{"formula": "Pt2SbSe3", "sg": "P-3", "case": "In substituting for Sb, 1 in 6", "xc": "r2SCAN+rVV10", "density of states within about 0.4 eV of the Fermi level [states/eV per atom]": 0.358}
{"formula": "Ni₄Co₄RuCu", "sg": "P2/m, No. 10", "xc": "HSEsol", "density of states within about 0.4 eV of the Fermi level [states/eV per atom]": 0.374, "spin polarisation near the Fermi level [%]": -43.01, "largest spin moment on one atom [μB]": 2.159, "energy of mixing from RuCo2Ni2 and CuCo2Ni2 in the R-3m structure [meV/atom]": -27.63}
{"formula": "Ba3SrTa4Ir4", "sg": "I4mm", "xc": "r2SCAN-L", "density of states within about 0.4 eV of the Fermi level [states/eV per atom]": 0.847}
{"formula": "Sn₄Ru₄Sr₃", "sg": "I4̄2m, No. 121", "case": "neutral Sn vacancy defect (Vac_{Sn}), 33 atoms/cell", "xc": "r²SCAN", "density of states within about 0.4 eV of the Fermi level [states/eV per atom]": 0.679}
{"formula": "Co₆Fe₅Si", "sg": "Immm, No. 71", "xc": "HSE", "density of states within about 0.4 eV of the Fermi level [states/eV per atom]": 0.126, "spin polarisation near the Fermi level [%]": 63.45, "largest spin moment on one atom [μB]": 3.334}
{"formula": "Ni₃PdCaB", "sg": "P6/mmm, No. 191", "case": "neutral Pd vacancy defect (Vac_{Pd}), 36 atoms/cell", "xc": "HSE", "density of states within about 0.4 eV of the Fermi level [states/eV per atom]": 0.294}
{"formula": "W₅NbTa₂", "sg": "Amm2, No. 38", "xc": "GGA-PBEsol", "density of states within about 0.4 eV of the Fermi level [states/eV per atom]": 0.518, "shear modulus (Hill average) [GPa]": 117.5, "Young's modulus (Hill average) [GPa]": 308.9, "highest zone-centre vibration of the computed cell [cm⁻¹]": 253.2, "energy relative to the I4/mmm order [meV/atom]": 3.397, "Poisson's ratio (Hill average)": 0.314}
{"formula": "Mo₂TaSi₃C₆", "sg": "P3m1, No. 156", "xc": "GGA-PBEsol", "density of states within about 0.4 eV of the Fermi level [states/eV per atom]": 0.326}
{"formula": "CoHfSi", "sg": "Pnma, No. 62", "xc": "rMS-RPBEl", "density of states within about 0.4 eV of the Fermi level [states/eV per atom]": 0.651}
{"formula": "Co₂Nb", "sg": "P6₃/mmc, No. 194", "case": "under biaxial strain of -4.5% in the (101̄0) plane", "xc": "HSE", "remark": "doubtful: the cell isn't fully relaxed", "density of states within about 0.4 eV of the Fermi level [states/eV per atom]": 0.527, "spin polarisation near the Fermi level [%]": -8.96, "largest spin moment on one atom [μB]": 2.109, "energy relative to the unstrained cell [meV/atom]": 10.67, "mean in-plane stress, positive in tension [GPa]": -6.619}
{"formula": "PdMg₅", "sg": "P31m, No. 157", "xc": "DFT-LDA", "density of states within about 0.4 eV of the Fermi level [states/eV per atom]": 0.385}
{"formula": "ordered Mo₀.₅W₀.₅Pt₂Co", "sg": "Amm2, No. 38", "case": "1/1 superlattice", "xc": "SOGGA11", "density of states within about 0.4 eV of the Fermi level [states/eV per atom]": 0.986, "spin polarisation near the Fermi level [%]": -13.56, "largest spin moment on one atom [μB]": 0.476}
{"formula": "Li₂PdY₃", "sg": "P4/mmm, No. 123", "xc": "HSE", "density of states within about 0.4 eV of the Fermi level [states/eV per atom]": 0.733, "highest zone-centre vibration of the computed cell [cm⁻¹]": 337.8}
{"formula": "Ta₂Hf₃SbN₆", "sg": "P3m1, No. 156", "case": "lattice parameters set to Hf₃Ta₂WN₆ values", "xc": "SOGGA", "density of states within about 0.4 eV of the Fermi level [states/eV per atom]": 0.267}
{"formula": "In3HfRh8", "sg": "P3m1", "case": "on the lattice of Cd3HfRh8", "xc": "BEEF-vdW", "density of states within about 0.4 eV of the Fermi level [states/eV per atom]": 0.954}
{"formula": "Ni₆Pt₃Co₅", "sg": "P3m1, No. 156", "xc": "N12", "density of states within about 0.4 eV of the Fermi level [states/eV per atom]": 1.351, "spin polarisation near the Fermi level [%]": -65.32, "largest spin moment on one atom [μB]": 1.751}
{"formula": "RuCo2Cu", "sg": "R3m", "case": "Mn substituting for Co (site 4 of 4), 25% Mn", "xc": "optB88-vdW", "density of states within about 0.4 eV of the Fermi level [states/eV per atom]": 1.276, "spin polarisation near the Fermi level [%]": -20.05, "net spin moment of the cell [μB]": 5.633, "largest spin moment on one atom [μB]": 1.605}
{"formula": "Cu₂Ru₆Ti₇Ta", "sg": "Pmmm, No. 47", "case": "intermediate pair", "xc": "r2SCAN+SOC", "density of states within about 0.4 eV of the Fermi level [states/eV per atom]": 0.513}
{"formula": "ordered Sc₂Hf₀.₅Zr₀.₅In", "sg": "I4/mmm, No. 139", "xc": "MS-B86bl", "density of states within about 0.4 eV of the Fermi level [states/eV per atom]": 0.935}
{"formula": "NiFeRh₂Zr₈", "sg": "P42₁2, No. 90", "case": "2/2 superlattice", "xc": "MGGAC", "density of states within about 0.4 eV of the Fermi level [states/eV per atom]": 1.097}
{"formula": "IrTiO₄", "sg": "Pmn2₁, No. 31", "case": "neutral Ir vacancy defect (Vac_{Ir}), 48 atoms/cell", "xc": "HISS", "remark": "doubtful: the average over energy may be far from the value at the Fermi level itself, and can even change the other way", "density of states within about 0.4 eV of the Fermi level [states/eV per atom]": 0.142}
{"formula": "Pt₂SnHfS₈", "sg": "P2/m, No. 10", "xc": "revTPSS", "density of states within about 0.4 eV of the Fermi level [states/eV per atom]": 0.220}
{"formula": "WZr₂Ge₂", "sg": "P4/mbm, No. 127", "xc": "HSE", "density of states within about 0.4 eV of the Fermi level [states/eV per atom]": 0.263}
{"formula": "VMoNi4", "sg": "Pmmm", "case": "1 + 1 superlattice", "xc": "mBEEF", "density of states within about 0.4 eV of the Fermi level [states/eV per atom]": 0.747}